Formula  Space group  Case  Functional  Sn Mössbauer shift δ (w.r.t. CaSnO$_{3}$ or SnO$_{2}$) [mm/s]  Nuclear quadrupole splitting of Sn [mm/s]  V$_{zz}$(Sn) [×10²¹ V/m²]  Asymmetry parameter of the electric field gradient at Sn
tetragonal Ag$_{2}$MnSnTe$_{4}$  I$\bar{4}$2m  119Sn Mössbauer spectrum  r2SCAN+rVV10  1.97  -0.11  1.35  0.12
monoclinic La$_{6}$Sn$_{2}$BiTe$_{3}$  C2/m  119Sn Mössbauer spectrum  r2SCAN+rVV10  1.97  -0.13  1.62  0.10
hexagonal Y$_{5}$Sn$_{3}$  P6$_{3}$/mcm  119Sn Mössbauer spectrum  DFT (r2SCAN)  1.79  -0.93  11.2  0.03
Rh2CoSn  I4/mmm  119Sn Mössbauer spectrum  DFT (r2SCAN)  1.31  0.13  -1.62  0.00
ScCoRuSn  F-43m  119Sn Mössbauer spectrum  DFT (r2SCAN)  1.26  -0.01  0.079  0.00
MnSn2SbO8  Cmmm  119Sn Mössbauer spectrum  DFT (r2SCAN)  0.05  -0.51  6.17  0.14